First-principles data

| crystal | symmetry | functional | remark | result |
|---|---|---|---|---|
| MoCs2F5 | P4/mmm | DFT-LDA | not the ground state | unit-cell volume (8 atoms) 161.6 Å³ |
| NaCuSb | P63/mmc | r²SCAN | - | unit-cell volume 144.4 Å³; number of formula units Z 2 |
| In6As5Sb | P-4m2 | r2SCAN+D3(BJ)-ATM | - | unit-cell volume 350.8 Å³; number of formula units Z 1 |
| YMgAl | P-62m | rev-vdW-DF2 | - | unit-cell volume 207.8 Å³; number of formula units Z 3; volume per atom 23.09 Å³ |
| Ba4I7Cl | Pm | PET-OMAD-S (machine-learned potential) | - | unit-cell volume 468.0 Å³; number of formula units Z 1; volume per atom 39.00 Å³ |
| Ga2Ni3Y | Cmmm | PET-OMat-S (machine-learned potential) | - | unit-cell volume (12 atoms) 178.7 Å³ |
| PdCs2I6 | Fm-3m | WC | - | unit-cell volume (36 atoms) 1376 Å³ |
| SnW2Te4Se2 | P3m1 | rVV10 | - | unit-cell volume 246.3 Å³; number of formula units Z 1 |
| Zr5C4Sb | P6_3/mmc | GGA-PBEsol | - | unit-cell volume 291.4 Å³; number of atoms in the cell 20 |
| Ni2LaSrO4 | I4/mmm | r²SCAN | - | unit-cell volume 205.8 Å³; number of atoms in the cell 16; volume per atom 12.86 Å³ |
| ZnHgSe2 | P3m1 | Stillinger-Weber (force field) | - | unit-cell volume 101.1 Å³; number of atoms in the cell 4; volume per atom 25.27 Å³ |
| RuInNiLaO6 | P-1 | r2SCAN+U | - | unit-cell volume (Z = 2) 236.4 Å³; volume per atom 11.82 Å³ |
| As2Se3 | R-3 | r2SCAN+rVV10 | - | unit-cell volume (hexagonal axes) 1645 Å³; number of atoms in the cell 60; volume per atom 27.42 Å³ |
| CdHg3S4 | P-43m | r²SCAN | - | unit-cell volume 207.8 Å³; number of formula units Z 1 |
| HgMg2S2Se | Cm | PET-OMAD-S (machine-learned potential) | - | unit-cell volume 294.5 Å³; number of formula units Z 2; volume per atom 24.55 Å³ |
| C2H7N9O3 | P-1 | r2SCAN+rVV10 | - | unit-cell volume 364.1 Å³; number of atoms in the cell 42 |